hexagonal Al2 Rh1 Ti6 (space group P6̄2m, hexagonal)
functional: r2SCAN
E_hull: 67 meV/atom
cohesive energy: 4.92 eV/atom
DOS at EF: 0.90 per eV per atom
unrenormalised electronic heat capacity coefficient: 18.99 mJ/(mol K²)
mass per unit volume: 4.92 g cm⁻³

cubic Mo5 Nb3 (space group Im3̄m, cubic)
functional: PBEsol+DMFT
Sommerfeld constant: 10.544 mJ/(mol K²)